Computed values

| crystal | symmetry | case | functional | maximum first-shell V–neighbour separation r_max [angstrom] | lattice strain Δd/d_0 of the (100) planes [%] |
|---|---|---|---|---|---|
| HfO8Ti2V | C222, orthorhombic | (100) biaxial strain, ε = -0.8% | r2SCAN meta-GGA | 1.957 | 0.912 |